First-principles data

ordered InP0.5As0.25Sb0.25 (space group P3m1, trigonal) (-3% biaxial strain in the (0001) plane, other dimensions held) was studied in GFN1-xTB (tight binding), where its lowest optical phonon at the zone centre (negative if imaginary) equals -31.76 cm⁻¹.

Ce2N2Se (space group P-3m1, trigonal) (at 600 K) was studied in r²SCAN, where its lattice thermal conductivity equals 6.0 W/(m K), its isotopically pure lattice thermal conductivity equals 6.0 W/(m K), its lattice thermal conductivity in 100 nm grains equals 4.4 W/(m K), its lattice thermal diffusivity equals 2.8 mm²/s, its isochoric heat capacity equals 2.14 MJ/(m³ K) and its heat capacity weighted anharmonic linewidth percent of frequency equals 3.1.

Within r2SCAN+rVV10, AgRhBa2N (space group P4/mmm, tetragonal) is found to have a bulk modulus of 64 GPa.

Within r2SCAN+rVV10, Cs2PbSn2Se4 (space group C2/m) is found to have an energy above hull of 20 meV/atom, a cohesive energy of 3.37 eV/atom, a density of 5.59 g/cm³ and a formation energy with spin-orbit coupling of -0.853 eV/atom.

Within r2SCAN+rVV10 with HSE06 band edges, the AlAs(110) [F-43m]/ZnSnAs2(110) [I-42d] interface (remark: not checked against measurements) is found to have a valence offset (film less substrate) of -0.77 eV and a conduction offset (film less substrate) of 0.57 eV.

Mn5Si3C (space group P63/mcm) (double counting: following, bands: r2scan, kelvin: 600) was studied in r2SCAN+DMFT at 600 K, where its magnetic ions' share of the states at the poorer edge of the gap by DMFT, taken as 0 if there is no gap or a wide band sets it equals 0.00 %.

Fe5NiRh6 (space group Cmmm) was studied in r2SCAN with spin–orbit coupling, where its magnetic hardness parameter equals 0.32 and its spin magnetisation equals 1.75 T.

A random substitutional alloy of Ir1−xCox (x = 0.254) (space group Fm-3m, cubic) was studied in r²SCAN, where its energy of formation equals 0.04 eV per atom.

Within r²SCAN, the (0001) face of BiSnAu4La2 (space group P-3m1, trigonal) (Bi termination above Au) is found to have a work function of 5.01 eV.

Within r2SCAN+rVV10, C16H12O2S9 (space group P-1, triclinic) is found to have an energy of formation of 0.01 eV per atom.

Al8Cu4Ca (space group I4/mmm, tetragonal) was studied in r²SCAN, where its mean Bader charge (Ca) equals 1.27 e, its mean Bader charge (Cu) equals -1.46 e and its mean Bader charge (Al) equals 0.57 e.

Within r²SCAN, Zn5Ag7Sc (space group Imm2, orthorhombic) is found to have a calculated band gap of 0.00 eV.

GaTi6P2 (space group P-62m, hexagonal) was studied in r²SCAN, where its permittivity at 633 nm (ε1) equals -6.4 and its permittivity at 633 nm (ε2) equals 23.

GaAgPd2Sc4 (space group R-3m, rhombohedral) was studied in r²SCAN, where its bulk modulus equals 104 GPa.

Within GGA-PBEsol, a neutral Sr vacancy (site 3 of 3) in Sr3CaFe4O12 (space group Amm2) (40-atom cell) (remark: doubtful) is found to have a net spin moment of the cell of 26.13 μB.

Within r2SCAN+SOC, neutral interstitial sulfur in GaCu2AuS4 (space group I-42m, tetragonal) (32-atom cell, from the pure elements) (remark: doubtful: it includes the strain energy of another functional's geometry) is found to have a defect formation energy of 1.34 eV.

manganese selenate (MnSeO4) (space group Pmn2_1, orthorhombic) was studied in r2SCAN+U shifted to the HSE06 gap, where its onset of direct absorption at 1 per μm equals 4.41 eV, its calculated onset above band gap equals 0.36 eV, its onset of direct absorption at 10 per μm equals 5.55 eV, its direct absorption at 589 nm equals 0.00 per μm and its efficiency of an ideal solar cell 0.5 μm thick by direct absorption equals 0.0 %.

CdAgPS4 (space group I-4, tetragonal) (on the lattice of NaCdPS4) was studied in GGA-PBEsol (remark: doubtful), where its hole mass (harmonic mean over directions) equals 0.996 m_e.

Within r2SCAN+rVV10, Y4GeAsTe2 (space group P2/m) is found to have a states at the Fermi level per eV per atom of its element (Te 5p) of 0.061.

Zn6Rh3Ni (space group P2_1/m, monoclinic) was studied in r²SCAN, where its plasma frequency equals 4.34 eV, its rms Fermi velocity equals 5.60 ×10⁵ m/s, its resistivity times mean free path equals 15.8 ×10⁻¹⁶ Ω m², its lowest plasma frequency equals 3.72 eV, its highest plasma frequency equals 5.14 eV and its resistivity times mean free path along best axis equals 10.8 ×10⁻¹⁶ Ω m².

Ga2Ca2O5 (space group Ima2, orthorhombic) was studied in r²SCAN, where its isochoric specific heat at 298 K equals 0.590 J/(g K).

strontium magnesium pyrophosphate (SrMgP2O7) (space group P2_1/c, monoclinic) was studied in r²SCAN, where its distance to the next valence band equals 0.00 eV.

Within r²SCAN, Hf6PtBi (space group Pm-3) is found to have a states at Fermi level with spin-orbit coupling of 0.65 per eV per atom.

Within r²SCAN, GaNb4C2Sb (space group P-6m2, hexagonal) is found to have a permittivity at 633 nm (ε1) of 0.79 and a permittivity at 633 nm (ε2) of 24.

Ga2MoO4(SeO3)2 (space group Pnma) was studied in r²SCAN, where its mean on site force constant (Ga) equals 266 N/m, its mean on site force constant (Mo) equals 868 N/m, its mean on site force constant (Se) equals 525 N/m and its mean on site force constant (O) equals 257 N/m.

Within r²SCAN, Zr6NbAu5 (space group Cmmm) is found to have a states at the Fermi level of 0.93 per eV per atom.

Within r2SCAN+rVV10, C8H20N2O2Sn (space group Aea2) is found to have a field gradient Vzz (O) of 15.8 ×10²¹ V/m², a field gradient's asymmetry (O) of 0.47, a quadrupole coupling size (O) of 9.81 MHz and a highest NQR line (O) of 2.83 MHz.

Within r²SCAN, SrCaCu2F8 (space group I-4) is found to have an effective density of valence states at 300 K of 2.5e+21 per cm³, a distance to the next valence band of its spin of 0.00 eV and a distance to the valence top of the other spin of 0.24 eV.

Within r²SCAN, GaZnIrRu (space group F-43m, cubic) is found to have a states at the Fermi level of 0.88 per eV per atom.

Within PET-MAD-S 1.6 (machine-learned potential), Co2SbAsSe2 (space group P2_1, monoclinic) (on the lattice of Co2SbAsS2) is found to have a lowest optical phonon at the zone centre (negative if imaginary) of 116.4 cm⁻¹.

Within r²SCAN, the Mössbauer signal from 121Sb nuclei in NbSrSbO6 (space group P-31c, trigonal) is found to have an isomer shift against InSb (Sb) of 8.08 mm/s, a quadrupole coupling (Sb) of -0.41 mm/s, a field gradient Vzz (Sb) of 0.94 ×10²¹ V/m² and a field gradient's asymmetry (Sb) of 0.00.

Within r²SCAN, the (31-1) surface of Cs2HfTe3 (space group C2/c) is found to have a surface energy of 0.18 J/m².